DFT results

Formula  Space group  System  Functional  Result
P<sub>3</sub>ScSr<sub>3</sub>  P2<sub>1</sub>/c, no. 14  Sc vacancy (VSc)  r2SCAN+rVV10 with HSE06 band edges  (+3/+1) CTL above the VBM 0.92 eV; (+3/+1) CTL below the CBM 1.43 eV
In<sub>2</sub>Se<sub>3</sub>TeZn  P1, no. 1  -  r2SCAN with spin–orbit coupling  intrinsic σ/τ along the most conductive axis at 600 K 4.5e-05 ×10¹⁸ per Ω m s; intrinsic σ/τ along the most conductive axis at 900 K 0.0039 ×10¹⁸ per Ω m s; undoped electrical conductivity normalised by relaxation time τ (second principal axis, 600 K) 2.6e-05 ×10¹⁸ per Ω m s; undoped electrical conductivity normalised by relaxation time τ (second principal axis, 900 K) 0.0024 ×10¹⁸ per Ω m s; undoped σ/τ along the least conducting axis at 600 K 2.3e-05 ×10¹⁸ per Ω m s; undoped σ/τ along the least conducting axis at 900 K 0.0021 ×10¹⁸ per Ω m s